Calculated properties

We ran DFT (r2SCAN) on RbTh2(PO4)3 (C2/c) and found that its quadrupole coupling size (Th) is 1856 MHz and its highest NQR line (Th) is 526 MHz.
We ran DFT (r2SCAN) on Ba2 Bi1 Ga3 In4 (P-4m2) and found that its quadrupole coupling size (Bi) is 391 MHz and its highest NQR line (Bi) is 65.1 MHz.
We ran DFT (r2SCAN) on CuAsSe (Pnma) and found that its quadrupole coupling size (As) is 132 MHz, its highest NQR line (As) is 66.8 MHz, its field gradient Vzz (Se) is 35.0 ×10²¹ V/m² and its field gradient's asymmetry (Se) is 0.13.
We ran r2SCAN+U+rVV10 on Cl5 Co1 K1 Mg1 (C2/c) and found that its quadrupole coupling size (Mg) is 6.91 MHz, its highest NQR line (Mg) is 1.99 MHz, its field gradient Vzz (Co) is -1.82 ×10²¹ V/m², its field gradient's asymmetry (Co) is 0.88, its quadrupole coupling size (Co) is 18.5 MHz and its highest NQR line (Co) is 3.63 MHz.
When Eu1 Ge1 Pd2 (Pnma) is calculated with DFT (r2SCAN), the quadrupole coupling size (Pd) is 110 MHz, the highest NQR line (Pd) is 30.3 MHz, the field gradient Vzz (Ge) is 4.53 ×10²¹ V/m², the field gradient's asymmetry (Ge) is 0.60, the quadrupole coupling size (Ge) is 21.5 MHz and the highest NQR line (Ge) is 3.47 MHz.
When SrPt3In3 (P63/m) is calculated with DFT (r2SCAN), the quadrupole coupling size (In) is 351 MHz and the highest NQR line (In) is 57.6 MHz.
We ran DFT (r2SCAN) on Al3 Au1 Ir2 Zr3 (P-62m) and found that its quadrupole coupling size (Al) is 7.03 MHz and its highest NQR line (Al) is 1.92 MHz.
When K1 O6 Sr1 W1 Y1 (F-43m) is calculated with DFT (r2SCAN), the quadrupole coupling size (O) is 0.959 MHz and the highest NQR line (O) is 0.261 MHz.
We ran r2SCAN+U on Ca(VO)2(PO4)2 (Fdd2) and found that its quadrupole coupling size (V) is 2.31 MHz, its highest NQR line (V) is 0.447 MHz, its field gradient Vzz (P) is 1.34 ×10²¹ V/m² and its field gradient's asymmetry (P) is 0.28.
We ran DFT (r2SCAN) on As3 Bi1 La2 Pd4 (P-4m2) and found that its quadrupole coupling size (Bi) is 544 MHz and its highest NQR line (Bi) is 90.7 MHz.
When As2 Ba1 Mn1 Ru1 (I-4m2) is calculated with DFT (r2SCAN), the quadrupole coupling size (Mn) is 30.1 MHz, the highest NQR line (Mn) is 9.03 MHz, the field gradient Vzz (Ru) is -0.46 ×10²¹ V/m², the field gradient's asymmetry (Ru) is 0.00, the quadrupole coupling size (Ru) is 5.14 MHz and the highest NQR line (Ru) is 1.54 MHz.
We ran r2SCAN+rVV10 on K1 Pd1 Rb1 Se2 (Imm2) and found that its quadrupole coupling size (K) is 2.13 MHz, its highest NQR line (K) is 1.12 MHz, its field gradient Vzz (Se) is -21.2 ×10²¹ V/m² and its field gradient's asymmetry (Se) is 0.18.